{"formula": "ThCoAl", "sg": "C2/m", "xc": "r²SCAN", "net magnetic moment [μB per formula unit]": 0.00}